Calculated properties

Compound & Space group & Functional & Result \\
\hline
La2AgAs & Cmcm & PBEsol & unit cell volume (16 atoms) 463.2 Å³ \\
MgYAlPb2 & P3m1 & HISS & cell volume V 135.0 Å³; number of formula units Z 1; volume per atom 27.00 Å³ \\
Pb$_{4}$SnTe$_{5}$ & R$\bar{3}$m & LDA & conventional cell volume (hexagonal axes) 952.8 Å³; number of formula units Z 3 \\
Ag$_{8}$AlSn$_{2}$ & P$\bar{1}$ & r2SCAN & cell volume V (11 atoms) 201.2 Å³ \\
Tb$_{2}$NiGa & Amm2 & r2SCAN & cell volume V (8 atoms) 175.7 Å³; volume per atom 21.96 Å³ \\
SeO$_{3}$ (selenium trioxide) & Cmcm & rev-vdW-DF2 & unit cell volume (Z = 4) 310.8 Å³ \\
CuAlW$_{2}$O$_{8}$ & P$\bar{3}$m1 & HSE06 & unit cell volume (12 atoms) 159.5 Å³ \\
TiTaRu$_{2}$ & P4/mmm & PBEsol & volume of the unit cell 59.08 Å³; number of atoms in the cell 4; volume per atom 14.77 Å³ \\
Pd$_{3}$P$_{2}$S$_{8}$ (palladium thiophosphate) & P$\bar{3}$m1 & HSE06+D3 & conventional cell volume 283.4 Å³; number of atoms in the cell 13 \\
SrIr$_{2}$P$_{2}$ & P3$_{1}$21 & PBE & volume of the conventional unit cell (15 atoms) 283.5 Å³ \\
Ti3CSe & Cmcm & r2SCAN & cell volume V (20 atoms) 276.2 Å³ \\
LaTe$_{2}$ (lanthanum ditelluride) & P4/nmm & r²SCAN+rVV10 & unit cell volume 190.9 Å³; number of atoms in the cell 6 \\
Mo$_{2}$SiGe$_{3}$ & Amm2 & PBEsol & volume of the conventional unit cell 173.2 Å³; number of atoms in the cell 12 \\
Cs$_{2}$CdCl$_{2}$F$_{2}$ & I4/mmm & PBE+D3(BJ) & volume of the conventional unit cell (Z = 2) 407.2 Å³ \\
CoPt2Ni2Si4 & P3m1 & RPBE & unit cell volume 132.0 Å³; number of formula units Z 1 \\
K$_{4}$V$_{2}$O$_{7}$ (potassium pyrovanadate) & C2/m & r2SCAN & volume of the conventional unit cell 451.4 Å³; number of atoms in the cell 26 \\
MgCuO2 & R3m & PBEsol & cell volume V (hexagonal axes, Z = 3) 138.1 Å³ \\
BaSbO$_{3}$ & R$\bar{3}$ & vdW-DF-C09 & unit cell volume (hexagonal axes, Z = 6) 463.2 Å³ \\
ScW$_{5}$ & P2/m & PET-MAD-S 1.6 (machine-learned potential) & cell volume V 98.76 Å³; number of formula units Z 1 \\
Ti$_{2}$ZnGa & P4/mmm & r2SCAN & volume of the unit cell (4 atoms) 62.16 Å³; volume per atom 15.54 Å³ \\
InP (indium phosphide) & P4$_{2}$/mnm & r²SCAN+D3(BJ)-ATM & cell volume V (8 atoms) 214.7 Å³; volume per atom 26.84 Å³ \\
Zn2BiSbO6 & R-3 & r2SCAN & volume of the unit cell (hexagonal axes) 393.6 Å³; number of formula units Z 3 \\
hexagonal Ni$_{2}$In & - & PBEsol & cell volume V 80.78 Å³; number of formula units Z 2; volume per atom 13.46 Å³ \\
SnReS4 & Pmma & r²SCAN+rVV10 & unit cell volume 243.2 Å³; number of formula units Z 2; volume per atom 20.26 Å³ \\
RhPt7 & Fm-3m & r2SCAN & unit-cell volume 484.5 Å³; number of formula units Z 4 \\
InGa$_{2}$AlP$_{4}$ & P$\bar{4}$2m & PBEsol+D3(BJ) & unit cell volume (8 atoms) 169.2 Å³ \\
In2Al2N3As & Pm & PBEsol & unit cell volume (Z = 1) 122.7 Å³ \\
Tl$_{3}$Y$_{2}$NpTe$_{6}$ & C2/m & r²SCAN+rVV10 & volume of the conventional unit cell (24 atoms) 831.8 Å³ \\
Li$_{2}$TeI$_{6}$ & P$\bar{3}$1m & rVV10 & unit cell volume (Z = 1) 315.4 Å³ \\
W2NiAl3 & R-3m & MS1 & unit cell volume (hexagonal axes) 244.3 Å³; number of atoms in the cell 18 \\
GaBC & P-6m2 & r2SCAN & cell volume V 32.49 Å³; number of atoms in the cell 3 \\
CdGaSbS & R3m & MACE-MPA-0 (machine-learned potential) & cell volume (hexagonal axes, 12 atoms) 337.0 Å³ \\